Simulation summary

formula; symmetry; method; result
V4Al41; F-43m, cubic; r²SCAN; "unit cell volume (180 atoms) 2952 Å³; volume per atom 16.40 Å³"
La4TaN5; I4, tetragonal; r²SCAN; unit cell volume (20 atoms) 336.6 Å³